## tetragonal ordered ScSe0.5S0.5 (P4/mmm)
PBEsol results
unit cell volume: 73.35 Å³
number of atoms in the cell: 4
volume per atom: 18.34 Å³

## orthorhombic SiGe5 (Imm2)
HSE06 results
unit cell volume (12 atoms): 269.0 Å³

## tetragonal Cs2SCl4Br2 (I4/mmm)
HSE06 results
unit cell volume: 600.1 Å³
number of formula units Z: 2

## monoclinic Sn2AlAgLa4 (C2/m)
PET-OMAD-S (machine-learned potential) results
volume of the conventional unit cell: 433.8 Å³
number of formula units Z: 2

## K2CoCr4O14·2H2O (P-1)
r2SCAN+U results
unit-cell volume: 361.5 Å³
number of formula units Z: 1

## cubic Co5Se8 (F-43m)
r2SCAN+rVV10 results
unit-cell volume: 927.4 Å³
number of atoms in the cell: 52
volume per atom: 17.84 Å³

## BiMn(AsO4)2 (Imm2)
r2SCAN results
unit cell volume (Z = 2): 303.8 Å³
volume per atom: 12.66 Å³

## Mg2OS (Pmmn)
mBEEF results
volume of the conventional unit cell (Z = 2): 109.8 Å³
volume per atom: 13.73 Å³

## cubic Laves phase Ni2Sc
PET-OMATPES (a learned potential that was trained on r2SCAN), at its own relaxed structure and not DFT's results
conventional cell volume: 322.1 Å³
number of formula units Z: 8
volume per atom: 13.42 Å³

## half-Heusler AgMgAs
r2SCAN results
unit cell volume (12 atoms): 248.2 Å³
volume per atom: 20.68 Å³

## TaRh (P2/m)
PET-MAD-S 1.6 (machine-learned potential) results
volume of the unit cell (Z = 3): 93.55 Å³

## trigonal AlLiCs2Cl6 (P-3m1)
PET-OMat-S (machine-learned potential) results
cell volume V: 289.8 Å³
number of atoms in the cell: 10

## YRu4As10P2 (P1)
SevenNet-l3i5 (machine-learned potential) results
unit cell volume: 306.8 Å³
number of atoms in the cell: 17

## triclinic C12H10I2ZnN2O4 (P-1)
HSE06+D3 results
unit cell volume: 382.1 Å³
number of formula units Z: 1

## monoclinic FeCrB8 (C2/m)
PET-OMat-S (machine-learned potential) results
volume of the conventional unit cell: 147.0 Å³
number of atoms in the cell: 20
volume per atom: 7.351 Å³

## trigonal Be2CaAs2 (P-3m1)
HSE06+D3 results
conventional cell volume: 83.50 Å³
number of atoms in the cell: 5
volume per atom: 16.70 Å³

## trigonal ordered In0.75Ga0.25Se0.5S0.5 (P3m1)
PBE+D3(BJ) results
unit cell volume: 211.7 Å³
number of atoms in the cell: 8

## monoclinic Al4SnZnO8 (C2/m)
SevenNet-l3i5 (machine-learned potential) results
unit cell volume: 304.9 Å³
number of atoms in the cell: 28
volume per atom: 10.89 Å³

## hexagonal Pt4MgLi (P-6)
PW91 results
conventional cell volume (6 atoms): 91.76 Å³

## triclinic Ni4Cu2Pt (P-1)
PBEsol results
conventional cell volume (Z = 1): 79.59 Å³

## monoclinic Cu2SiTe2S (Cm)
HSE06 results
volume of the conventional unit cell: 276.6 Å³
number of formula units Z: 2

## CsTaS3 (Cmc21)
PBE results
volume of the conventional unit cell (Z = 4): 600.0 Å³

## rhombohedral PbHgPd3S2 (R-3m)
PBEsol results
unit-cell volume (hexagonal axes, Z = 3): 409.1 Å³
volume per atom: 19.48 Å³

## rhombohedral TlKO2 (R-3m)
SevenNet-l3i5 (machine-learned potential) results
unit cell volume (hexagonal axes, 12 atoms): 197.4 Å³

## rhombohedral NaYSTe (R3m)
optB86b-vdW results
unit-cell volume (hexagonal axes, 12 atoms): 327.3 Å³
volume per atom: 27.27 Å³

## hexagonal GaHf4GeC2 (P-6m2)
PBEsol results
unit-cell volume (8 atoms): 125.7 Å³
volume per atom: 15.71 Å³

## Na2LiRhH6 (Fm-3m)
HSE06 results
unit cell volume: 374.3 Å³
number of formula units Z: 4

## rhombohedral Ta2NaN3 (R3m)
r2SCAN results
cell volume V (hexagonal axes): 207.4 Å³
number of formula units Z: 3
volume per atom: 11.52 Å³

## anti-NiAs-type niobium nitride
PBEsol results
volume of the unit cell: 41.50 Å³
number of atoms in the cell: 4

## triclinic Tm4B3C4 (P-1)
r2SCAN results
cell volume (11 atoms): 142.0 Å³

## HfO2 (P42/nmc)
r2SCAN results
unit cell volume: 66.57 Å³
number of formula units Z: 2
volume per atom: 11.10 Å³

## AlB2-type hafnium diboride (P6/mmm)
optB88-vdW results
unit-cell volume (Z = 1): 29.76 Å³